HSE06 + spin-orbit coupling gives holes in BaTe2O6 [Cmcm] a Seebeck coefficient at 600 K (doping 1e+18 per cm³) of 746 μV/K, a Seebeck coefficient at 600 K (doping 1e+19 per cm³) of 548 μV/K, a Seebeck coefficient at 600 K (doping 1e+20 per cm³) of 351 μV/K and a Seebeck coefficient at 600 K (doping 1e+21 per cm³) of 165 μV/K.
r2SCAN meta-GGA gives Ca2Ni2P [C2/c] a quadrupole coupling size (Ni) of 20.2 MHz, a highest NQR line (Ni) of 10.8 MHz, a field gradient Vzz (P) of -1.98 ×10²¹ V/m² and a field gradient's asymmetry (P) of 0.56.
r2SCAN+rVV10 predicts that Li2(N2H4)(BH4)2 [P2_12_12_1] has an elastic constant (C44) of 5.5 GPa, an elastic constant (C55) of 9.1 GPa and an elastic constant (C66) of 13.2 GPa.
r2SCAN meta-GGA gives HgTlGaSnBr4 [Cm] a hole mass (harmonic mean over directions) of 0.607 m_e.
r2SCAN meta-GGA predicts that CrSiAsO [Pmc21] has an energy above hull of 439 meV/atom, a cohesive energy of 4.37 eV/atom and a density of 4.45 g/cm³.
r2SCAN meta-GGA predicts that LuB12 [Fm-3m] (remark: with most of the surface rearranged) has an elongation of the equilibrium shape of 1, a flatness of the equilibrium shape of 1, a mean surface energy of the equilibrium shape of 2.72 J/m² and a formation energy of a 5 nm particle of -0.088 eV per atom.
HSE06 + spin-orbit coupling gives electron carriers in RbSc(SO4)2 [P-3m1] a highest power factor over relaxation time (300 K) of 6.2 ×10¹⁰ W/(m K² s), a highest power factor over relaxation time (600 K) of 13 ×10¹⁰ W/(m K² s) and a highest power factor over relaxation time (900 K) of 25 ×10¹⁰ W/(m K² s).
r2SCAN meta-GGA predicts that VRh6Ga5 [Cmmm] has a formation energy of -0.69 eV/atom.